[HSE06 hybrid DFT] thortveitite-type magnesium pyroarsenate (C2/m): conventional cell volume (22 atoms) = 260.3 Å³, volume per atom = 11.83 Å³
[PET-MAD-S 1.6 (machine-learned potential)] SrZnGa (Imm2): volume of the conventional unit cell (Z = 4) = 283.7 Å³
[r²SCAN+rVV10] CaHgTe2 (Pa-3): unit cell volume = 518.1 Å³, number of formula units Z = 4, volume per atom = 32.38 Å³
[DFT (PBE)] Cd3Pr (Fm-3m) (remark: not the ground state): cell volume V (16 atoms) = 399.1 Å³
[PET-OMat-S (machine-learned potential)] BaSrZnGe (R3m): volume of the conventional unit cell (hexagonal axes) = 429.2 Å³, number of formula units Z = 3, volume per atom = 35.76 Å³
[r2SCAN meta-GGA] Ga4NPAs2 (C2): unit cell volume (Z = 4) = 602.7 Å³
[DFT (PBEsol)] Ta₂O₅ (tantala) (Pmm2): unit-cell volume = 173.5 Å³, number of atoms in the cell = 14
[MACE-MPA-0 (machine-learned potential)] GaAl₂As₃ (Imm2): volume of the conventional unit cell = 281.8 Å³, number of formula units Z = 2